| crystal | space group | functional | result |
|---|---|---|---|
| Mo₃Al₂Cu₃ | P4̄m2 | BEEF-vdW | unit-cell volume 115.1 Å³; number of formula units Z 1 |
| CaAl2(PO4)2F2 | C2 | r2SCAN+U | volume of the unit cell (Z = 2) 328.8 Å³; volume per atom 10.96 Å³ |
| In₃As₂Sb | Imm2 | DFT-PBEsol | cell volume V 362.7 Å³; number of atoms in the cell 12 |
| ZnSiP2 | Ama2 | DFT-PBE | unit cell volume (Z = 8) 624.2 Å³; volume per atom 19.51 Å³ |
| Mg₂Be₄P₃N | Cm | MACE-MPA-0+D3(BJ) (machine-learned potential) | unit-cell volume (Z = 2) 242.5 Å³; volume per atom 12.12 Å³ |
| disodium selenate | Fddd | MACE-MPA-0 (machine-learned potential) | conventional cell volume (56 atoms) 822.1 Å³ |
| In2Ga2PAs3 | Fmm2 | DFT-PBEsol | unit cell volume 787.6 Å³; number of formula units Z 4 |
| Ca₂CN₂O | R3̄m | MS1 | cell volume V (hexagonal axes) 258.7 Å³; number of formula units Z 3 |
| Ba₂ZnAs₂ | Ibam | DFT-r2SCAN | unit cell volume 615.0 Å³; number of formula units Z 4 |
| Ti8MnFe5Pd2 | I4/mmm | SevenNet-0 (machine-learned potential) | unit cell volume 438.4 Å³; number of formula units Z 2 |
| BaAg₂F₄ | I4₁/a | DFT-r2SCAN | volume of the unit cell (Z = 4) 492.2 Å³ |
| LaAuOTe | Cmme | DFT-r2SCAN | conventional cell volume 371.0 Å³; number of atoms in the cell 16 |
| Nb₄Ni₃PtSi₈ | I4̄2m | DFT-PBEsol | cell volume 445.8 Å³; number of formula units Z 2; volume per atom 13.93 Å³ |
| Pd2AgSn2 | P-3m1 | AM05 | unit cell volume 96.14 Å³; number of atoms in the cell 5; volume per atom 19.23 Å³ |
| Ru₂Rh | P6̄m2 | PET-OMat-S (machine-learned potential) | unit-cell volume (Z = 2) 83.15 Å³ |
| hexagonal zinc monosulfide | - | DFT-r2SCAN | conventional cell volume (Z = 2) 78.36 Å³ |
| A15 Nb3Si | Pm-3n | AM05 | unit cell volume 128.8 Å³; number of atoms in the cell 8; volume per atom 16.10 Å³ |
| VMnAl | I4mm | DFT-HSE06 | cell volume V (Z = 2) 74.87 Å³ |
| Ba₂ScGaO₄F₂ | I4/mmm | WC | unit-cell volume (Z = 2) 271.1 Å³; volume per atom 13.55 Å³ |
| Cs₂TbDyS₄ | P3̄m1 | r2SCAN+rVV10 | volume of the conventional unit cell 228.8 Å³; number of formula units Z 1 |
| VNiGa | I4mm | DFT-r2SCAN | conventional cell volume 75.54 Å³; number of atoms in the cell 6; volume per atom 12.59 Å³ |
| CuInSe2 | Pmn21 | DFT-PBE | unit-cell volume 205.0 Å³; number of atoms in the cell 8 |
| strontium selenate | P2₁/c | r2SCAN+D3 | unit-cell volume 344.4 Å³; number of atoms in the cell 24 |
| chalcopyrite AgInSe2 | I-42d | PET-OMat-S (machine-learned potential) | unit cell volume 463.6 Å³; number of formula units Z 4 |
| LaZrPd₂Ge₂ | P3̄m1 | MACE-MPA-0 (machine-learned potential) | unit-cell volume 122.7 Å³; number of atoms in the cell 6 |
| Co₁₅Au₅N₄ | P3̄m1 | DFT-r2SCAN | volume of the unit cell (Z = 1) 275.0 Å³ |
| K₂ReCl₂F₄ | P1̄ | r2SCAN+rVV10 | cell volume (Z = 2) 348.1 Å³; volume per atom 19.34 Å³ |
| AgScAu₂Si₂ | Amm2 | DFT-r2SCAN | unit-cell volume (12 atoms) 210.7 Å³ |
| MgLaCuZn | F-43m | SevenNet-l3i5 (machine-learned potential) | unit-cell volume (Z = 4) 341.6 Å³ |
| MoSeTe | P3̄m1 | PET-OMAD-S+D3(BJ) (machine-learned potential) | unit cell volume (6 atoms) 124.4 Å³ |
| CdHfN₂ | P3m1 | DFT-HSE06 | cell volume (Z = 1) 54.44 Å³ |
| Mo₅Pt | Cmmm | DFT-PBEsol | conventional cell volume (12 atoms) 183.5 Å³ |